Calculated properties

crystal  symmetry  theory  D_calc [g/cm^3]  E_compound − E_competing phases [meV atom⁻¹]  crystal binding energy relative to isolated atoms [eV/atom]
AgBi₅Te₂  R3m  r2SCAN+rVV10  8.53  50  2.68